We ran DFT (r2SCAN) on ordered MgSe₀.₅S₀.₅ (space group P4̄m2, tetragonal) and found that its electron occupation of the 4p subshell per selenium atom is 5.4, its barycentre of the filled part of the Se 4p band referenced to the valence band edge E_v is -1.16 eV, its electron occupation of the 3p subshell per sulfur atom is 5.5 and its barycentre of the filled part of the S 3p band referenced to the valence band edge E_v is -1.62 eV. When Al₂GeO₁₃SiSnTi₂ (space group P3, trigonal) is calculated with DFT (r2SCAN), the ε_s is 12. We ran DFT (PBEsol) on AuCu₂Pd₂ (space group C2/m, monoclinic) and found that its Debye temperature from elastic constants is 266.8 K. We ran DFT (PBEsol) on the (010) surface of ordered Mg₀.₅Hg₀.₅S (space group Cm, monoclinic) (film 7.6 angstroms in thickness) and found that its calculated VBM–CBM gap is 1.7 eV. We ran PBEsol, at the ground state's structure on ClSeY (space group Pmmn, orthorhombic) and found that its estimated E_C − E_5d(Ce³⁺) is 0.45 eV. We ran DFT (r2SCAN) on Re4Al11 (space group P-1) and found that its ħω_p (intraband, unscreened) is 1.67 eV, its lowest principal unscreened plasma frequency is 1.20 eV, its lowest plasmon energy ħω_pl is 20.14 eV, its solar energy absorption of an opaque layer is 57 %, its visible light transmittance of a 10 nm film is 23 % and its spectral extent of optical hyperbolicity is 0.00 eV. When TiTaFePt (space group F-43m) (on the lattice of TiTaFeCo) is calculated with r2SCAN+rVV10, the magnetic moment per atom is 0.4 Bohr magnetons per atom. We ran DFT (r2SCAN) on O₁₀Sn₃Sr₄ (space group I4/mmm, tetragonal) and found that its ρ is 6.06 g cm⁻³, its decomposition energy (negative if stable) is 20 meV atom⁻¹ and its cohesive energy is 5.20 eV atom⁻¹. When Mn2MoO6 (space group C2/m) is calculated with r2SCAN+U, the largest local moment is 2.81 Bohr magnetons, the μ_0M is 0.00 T and the ferromagnetic stabilization energy relative to the lowest competing magnetic order is -15 meV per magnetic atom. When Cl₇In₂RbSn₂ (space group Imm2, orthorhombic) is calculated with hybrid DFT (HSE06), the calculated VBM–CBM gap is 2.4 eV. We ran DFT (PBEsol) on Ir₂La₂Ni (space group Immm, orthorhombic) (+4.5% equibiaxial strain in (001)) and found that its lowest zone-centre optic mode frequency (negative when imaginary) is 60.41 cm⁻¹. When RbTlMgF6 (space group Imma) is calculated with DFT (r2SCAN), the avg. Bader vol. (Rb) is 29.4 Å^3, the avg. Bader vol. (Tl) is 15.2 Å^3, the avg. Bader vol. (Mg) is 4.3 Å^3 and the avg. Bader vol. (F) is 16.2 Å^3.